A 2D sheet of trigonal vanadium sulfide (VS₂) (P3̄m1, trigonal) (4 layers) was studied in PBE+D3(BJ), where its cleavage energy Ecl equals 0.64 J/m². A 2D sheet of rhombohedral S1 Sb2 Te2 (R3m, rhombohedral) (3 layers) was studied in MACE-MPA-0+D3(BJ) (machine-learned potential), where its cleavage energy Ecl equals 0.53 J/m².